[HSE06] TlCuTiSe3 in Cmcm: heat of formation = -0.8 eV atom⁻¹
[HSE06 + SOC] CuInTeS in R3m: intrinsic carrier concentration at 300 K = 2.4e+20 cm⁻³, intrinsic carrier concentration at 600 K = 2.8e+20 cm⁻³, intrinsic carrier concentration at 900 K = 3.5e+20 cm⁻³
[HSE06 + SOC] CaGa2SnO6 in R-3, holes in the valence band: thermopower S with 1e+18 carriers/cm³ at 600 K = 874 μV/K, thermopower S with 1e+19 carriers/cm³ at 600 K = 675 μV/K, thermopower S with 1e+20 carriers/cm³ at 600 K = 477 μV/K, thermopower S with 1e+21 carriers/cm³ at 600 K = 278 μV/K
[PBEsol] Ca2Hg2SiGe in P-6m2: mean density of states in a window of roughly ±0.2 eV centred on EF = 0.197 states/eV per atom, shear modulus (VRH average) = 32.24 GPa, E_VRH = 80.47 GPa, C11 = 132.2 GPa, C12 = 55.83 GPa, C13 = 28.34 GPa
[r2SCAN] CaRuC in P4/nmm, on the lattice of CaFeC: mean density of states in a window of roughly ±0.2 eV centred on EF = 0.631 states/eV per atom
[r2SCAN] LaYIrPd in F-43m: volume = 22 Å3/atom
[SCAN0] MgZnI3Br in P1: computed band gap = 5.2 eV
[r2SCAN] Y2FeZn in P4/mmm: bandwidth of spin-wave excitations = 377 meV